DFT results

Hf2ZrCN [R3m] / GGA-PBEsol (remark: doubtful: the cell is unstable against strain in DFT) / c11: 376.5 GPa / c12: 79.29 GPa / c13: 97.15 GPa / c33: 351.9 GPa / c44: -16.99 GPa
Ba2InRh3O8 [R3m] / SevenNet-l3i5 (machine-learned potential) / c11: 148.5 GPa / c12: 95.36 GPa / c13: 50.94 GPa / c33: 153.1 GPa / c44: -2.45 GPa / largest normal-mode wavenumber at the simulation cell's Brillouin-zone center: 531.0 1/cm